Co$_{2}$Sr$_{3}$O$_{4}$Cl$_{2}$ in I4/mmm, No. 139 / GW (G0W0@r2SCAN) / calculated bandgap 2.12 eV
Gd$_{2}$Sn$_{2}$O$_{7}$ (gadolinium stannate) in Fd$\bar{3}$m, No. 227 / DFT (r2SCAN) / formation energy per atom -2.80 eV atom⁻¹